Computed values

- MgAl2O3(TeO3) [R-3, #148]: r²SCAN+rVV10 volume of the unit cell (hexagonal axes) 681.0 Å³, number of atoms in the cell 60
- Rh5CuAl4 [P4/mmm, #123]: PET-OMat-S (machine-learned potential) unit cell volume (10 atoms) 134.3 Å³
- Li3TlGa2O6 [Pmc21, #26]: r²SCAN+rVV10 cell volume 273.1 Å³, number of atoms in the cell 24
- ScCoC2 [P4/nmm, #129]: PET-OMat-S (machine-learned potential) conventional cell volume 81.63 Å³, number of atoms in the cell 8
- Ti3Ta3Al2C4 [P3m1, #156]: GAM unit cell volume 151.0 Å³, number of formula units Z 1
- CaNb2O6 [C2/m, #12]: r²SCAN volume of the conventional unit cell (Z = 2) 248.7 Å³
- Mg2Nb2IBr7 [Cm, #8]: BEEF-vdW volume of the conventional unit cell (24 atoms) 705.3 Å³, volume per atom 29.39 Å³
- SnSi6C7 [R3m, #160]: GFN1-xTB (tight binding) unit-cell volume (hexagonal axes) 485.1 Å³, number of formula units Z 3, volume per atom 11.55 Å³
- Cs3Ho3NpS8 [R-3m]: r²SCAN+rVV10 cell volume (hexagonal axes) 1351 Å³, number of formula units Z 3
- BeMg3S2Se2 [R3m]: r²SCAN unit cell volume (hexagonal axes, 24 atoms) 532.8 Å³, volume per atom 22.20 Å³
- PdIn2Se4 [R-3m, #166]: r²SCAN+rVV10 volume of the conventional unit cell (hexagonal axes, Z = 3) 549.1 Å³, volume per atom 26.15 Å³
- Al2GaS3 [C2/m, #12]: r²SCAN+D3(BJ) cell volume (24 atoms) 524.2 Å³
- Sn4(C2O4)(PO4)2 [P21/c]: r²SCAN cell volume 619.6 Å³, number of atoms in the cell 40, volume per atom 15.49 Å³
- L12 YPd3: SCAN unit-cell volume (Z = 1) 68.06 Å³, volume per atom 17.02 Å³
- MgMoO3(SeO3) [R-3, #148]: r²SCAN+U unit cell volume (hexagonal axes, Z = 6) 753.3 Å³
- C29H23OP [Cc, #9]: PET-OMAD-S+D3(BJ) (machine-learned potential) (remark: doubtful: the cell isn't fully relaxed) cell volume 2088 Å³, number of formula units Z 4